- orthorhombic NbAg3Se2S2 (Cmm2), vacancy on the S sublattice: r²SCAN+rVV10 with HSE06 band edges (−1/0) thermodynamic transition level above the valence band edge 2.04 eV, (−1/0) thermodynamic transition level below the conduction band edge 0.24 eV
- hexagonal Bi2Sn3AuCa3 (P-62m): r²SCAN+rVV10 DOS(EF) 0.45 per eV per atom
- tetragonal Al2Cu2Ca (I4/mmm), (100) surface plane, slab thickness = 8.3 Å: r²SCAN E_vac − EF 3.84 eV
- a-BaO-B2O3-Al2O3 (24.4 mol% B2O3 and 23.7 mol% Al2O3, balance BaO): r²SCAN with HSE06's shift (remark: a learned potential made the glass) computed optical band gap Eg from the Tauc plot 5.779 eV, n at 633 nm 1.668
- trigonal SnBi4Te7 (P-3m1), at a temperature of 300 K: r²SCAN+rVV10 median vg of heat-carrying phonons along the direction of lowest κ 0.81 km s⁻¹, median lifetime of heat-carrying phonons along the direction of lowest thermal conductivity 43 ps
- orthorhombic Sc2La2O5 (Imma): Boltzmann transport at a constant relaxation time (r²SCAN's bands fitted to HSE06's, with spin-orbit coupling) constant-relaxation-time thermoelectric power for 10²⁰ electrons/cm³ at 300 K -113 μV/K, transport effective mass of holes for p = 10²⁰ cm⁻³ at 300 K 0.33 mₑ, thermopower at 300 K for hole doping of 10²⁰ cm⁻³ within the constant scattering time approximation 86 μV/K, thermoelectric power factor (PF) anisotropy ratio, best/worst axis, with electron doping optimized for the best axis (T = 300 K) 249.7, thermoelectric power factor (PF) anisotropy ratio, best/worst axis, with hole doping optimised for the best axis (T = 300 K) 82.1, complexity factor (n-type, 10²⁰ carriers/cm³, 300 K) 3.9
- orthorhombic Y4GeSiC (Cmcm): r²SCAN electric field gradient (EFG) Vzz at germanium nuclei -6.77 ×10²¹ V/m², EFG asymmetry parameter η at the Ge site 0.00, modulus of the germanium nuclear quadrupole coupling e²Qq/h 32.1 MHz, max. NQR freq. (Ge) 5.35 MHz, electric field gradient (EFG) Vzz at silicon nuclei -2.65 ×10²¹ V/m², EFG asymmetry parameter η at the Si site 0.00
- cubic FeCrV2 (Fm-3m): PBEsol V/N 11.6 A^3/atom